DFT results

With r2SCAN meta-GGA, we obtain for Cd$_{2}$Pb$_{3}$S$_{3}$Se$_{2}$ (R-3m) a volume of the conventional unit cell (hexagonal axes, Z = 3) of 752.1 Å³.

Calculations on YPt$_{2}$B$_{2}$C (I4/mmm) with r2SCAN+SOC yield a volume of the conventional unit cell of 153.9 Å³ and a number of atoms in the cell of 12.

With rSCAN, we obtain for A15 V$_{3}$Ge a volume of the conventional unit cell (8 atoms) of 106.0 Å³ and a volume per atom of 13.25 Å³.

With DFT (PBE), we obtain for Ni$_{2}$GeSi (Pmm2) a volume of the conventional unit cell of 50.25 Å³ and a number of atoms in the cell of 4.

With DFT (PBEsol), we obtain for Au$_{3}$Sn (Pmmn) a volume of the conventional unit cell (Z = 2) of 148.1 Å³ and a volume per atom of 18.52 Å³.

With r2SCAN meta-GGA, we obtain for MgAl$_{2}$O$_{4}$ (Cm) a volume of the conventional unit cell of 1054 Å³ and a number of formula units Z of 16.

Calculations on Ca$_{2}$PdPt$_{3}$Sb$_{4}$ (P-4m2) with r2SCAN meta-GGA yield a volume of the conventional unit cell (10 atoms) of 226.7 Å³ and a volume per atom of 22.67 Å³.

Calculations on Ta$_{26}$C$_{27}$ (R-3m) with r2SCAN meta-GGA yield a volume of the conventional unit cell (hexagonal axes, Z = 3) of 1792 Å³.